{"compound": "ErNaS2", "space_group": "I41/amd", "method": "r2SCAN+rVV10", "unit-cell volume [Å³]": 340.5, "number of formula units Z": 4}
{"compound": "CMgZr3", "space_group": "Pm-3m", "method": "LDA", "unit-cell volume [Å³]": 92.32, "number of atoms in the cell": 5}
{"compound": "Bi2LiNaO6", "space_group": "R3", "method": "MACE-MPA-0 (machine-learned potential)", "unit-cell volume (hexagonal axes) [Å³]": 391.7, "number of formula units Z": 3, "volume per atom [Å³]": 13.06}
{"compound": "Nd3O14Ti4Y", "space_group": "R-3m", "method": "r2SCAN", "unit-cell volume (hexagonal axes, Z = 3) [Å³]": 811.8}
{"compound": "CdI4Nb", "space_group": "C2/m", "method": "rVV10", "unit-cell volume (Z = 2) [Å³]": 416.8}
{"compound": "AlGePa2Te2", "space_group": "P-4m2", "method": "r2SCAN", "unit-cell volume [Å³]": 154.4, "number of atoms in the cell": 6}
{"compound": "NbOCl3·H2O", "space_group": "P21/m", "method": "r2SCAN", "unit-cell volume (Z = 2) [Å³]": 304.6}
{"compound": "FeNi2Pd", "space_group": "I4/mmm", "method": "PBEsol", "unit-cell volume (Z = 2) [Å³]": 94.21}
{"compound": "GeMn8Ru4Si3", "space_group": "P-43m", "method": "SevenNet-l3i5 (machine-learned potential)", "unit-cell volume [Å³]": 197.5, "number of atoms in the cell": 16, "volume per atom [Å³]": 12.35}
{"compound": "CrF6V", "space_group": "R-3", "method": "PBEsol+U", "unit-cell volume (hexagonal axes, 24 atoms) [Å³]": 282.4}
{"compound": "AlMgY", "space_group": "P-62m", "method": "LAK", "unit-cell volume (9 atoms) [Å³]": 212.2, "volume per atom [Å³]": 23.58}
{"compound": "As2Ga3P", "space_group": "P3m1", "method": "PET-OMat-S (machine-learned potential)", "unit-cell volume [Å³]": 136.9, "number of formula units Z": 1}
{"compound": "tetragonal BCr2", "method": "HSE06", "unit-cell volume [Å³]": 108.6, "number of formula units Z": 4, "volume per atom [Å³]": 9.050}
{"compound": "BiF6Li", "space_group": "R-3", "method": "LDA", "unit-cell volume (hexagonal axes, 24 atoms) [Å³]": 288.0}
{"compound": "Au4Al", "space_group": "R-3m", "method": "PBEsol", "unit-cell volume (hexagonal axes, 15 atoms) [Å³]": 250.8}
{"compound": "AlGa3O6", "space_group": "R3", "method": "r2SCAN", "unit-cell volume (hexagonal axes) [Å³]": 281.4, "number of atoms in the cell": 30}
{"compound": "MnTe", "space_group": "F-43m", "method": "MACE-MPA-0 (machine-learned potential)", "unit-cell volume (Z = 4) [Å³]": 264.6}
{"compound": "Nb3S7", "space_group": "P-3", "method": "r2SCAN", "unit-cell volume (20 atoms) [Å³]": 440.8, "volume per atom [Å³]": 22.04}
{"compound": "hexagonal close-packed Pd", "method": "PET-OMat-S (machine-learned potential)", "unit-cell volume (2 atoms) [Å³]": 30.77}
{"compound": "AgSbSn", "space_group": "F-43m", "method": "r2SCAN+rVV10", "unit-cell volume [Å³]": 310.4, "number of atoms in the cell": 12}
{"compound": "BeF4Tl", "space_group": "P-3", "method": "r2SCAN", "unit-cell volume [Å³]": 176.2, "number of formula units Z": 2}
{"compound": "CGd2I2", "space_group": "P-3m1", "method": "r2SCAN+rVV10", "unit-cell volume (Z = 1) [Å³]": 138.5, "volume per atom [Å³]": 27.70}
{"compound": "Ir7Sn", "space_group": "Fm-3m", "method": "r2SCAN", "unit-cell volume [Å³]": 472.8, "number of atoms in the cell": 32}
{"compound": "AsNiZn", "space_group": "Pmn21", "method": "r2SCAN", "unit-cell volume (Z = 4) [Å³]": 175.4}